First-principles data

Compound	Space group	Functional	Result
PtCu2	I41/amd	DFT-r2SCAN	density of states at the Fermi level with spin-orbit coupling 0.51 per eV per atom; spin-orbit-corrected cohesive energy E$_{coh}$ 4.46 eV/atom
Al$_{11}$Hf$_5$	P4mm, #99	DFT-r2SCAN	density of states at the Fermi level with spin-orbit coupling 0.32 per eV per atom; spin-orbit-corrected cohesive energy E$_{coh}$ 4.77 eV/atom
ZnIrSr$_4$	C2/c, #15	DFT-r2SCAN	density of states at the Fermi level with spin-orbit coupling 0.62 per eV per atom
Mo$_2$WNb	Immm, #71	DFT-r2SCAN	density of states at the Fermi level with spin-orbit coupling 0.41 per eV per atom
Pd$_2$MgSb$_2$	Pmmn, #59	DFT-r2SCAN	density of states at the Fermi level with spin-orbit coupling 0.51 per eV per atom
RuCo$_3$Hf$_4$	I4/mmm, #139	DFT-r2SCAN	density of states at the Fermi level with spin-orbit coupling 0.44 per eV per atom; spin-orbit-corrected cohesive energy E$_{coh}$ 6.02 eV/atom
BiSc$_2$	P4/nmm, #129	DFT-r2SCAN	density of states at the Fermi level with spin-orbit coupling 0.64 per eV per atom
Zn$_3$Au$_2$Sr$_3$	Cmcm, #63	DFT-r2SCAN	density of states at the Fermi level with spin-orbit coupling 0.60 per eV per atom
Ca3IrN3	Cmcm	DFT-r2SCAN	density of states at the Fermi level with spin-orbit coupling 0.37 per eV per atom; spin-orbit-corrected cohesive energy E$_{coh}$ 4.69 eV/atom
Ir$_5$NbTi$_6$	Cmmm, #65	DFT-r2SCAN	density of states at the Fermi level with spin-orbit coupling 0.48 per eV per atom; spin-orbit-corrected cohesive energy E$_{coh}$ 6.37 eV/atom
Tl$_3$NaSb$_2$Te$_6$	C2/m, #12	r2SCAN+rVV10	density of states at the Fermi level with spin-orbit coupling 0.42 per eV per atom
Ta$_3$TiSe$_6$	P6$_3$22, #182	DFT-r2SCAN	density of states at the Fermi level with spin-orbit coupling 0.18 per eV per atom
Mn$_2$Y$_5$Te$_2$	Cmcm, #63	r2SCAN+rVV10	density of states at the Fermi level with spin-orbit coupling 0.51 per eV per atom
ScIrPdSn	F-43m	DFT-r2SCAN	density of states at the Fermi level with spin-orbit coupling 0.58 per eV per atom
SnIrSc	P$\bar{6}$2m, #189	DFT-r2SCAN	density of states at the Fermi level with spin-orbit coupling 0.48 per eV per atom
TaNiRhIr	Pmmm	DFT-r2SCAN	density of states at the Fermi level with spin-orbit coupling 0.38 per eV per atom; spin-orbit-corrected cohesive energy E$_{coh}$ 6.51 eV/atom